Simulation summary

1. BaSrPd [No. 216]: r²SCAN energy above the convex hull 58 meV per atom, energy of cohesion 3.05 eV per atom, density of states at the Fermi energy 0.14 per eV per atom, band-structure Sommerfeld coefficient γ<sub>band</sub> 0.99 mJ/(mol K²), crystal density 4.91 g cm⁻³